DFT results

With MACE-MPA-0 (machine-learned potential), we obtain for SrAg$_{4}$CaO$_{4}$ [C2] a conventional cell volume of 368.8 Å³ and a number of formula units Z of 2.
With r2SCAN, we obtain for Y5PtSe4 [I4/mmm] a conventional cell volume (Z = 2) of 484.5 Å³.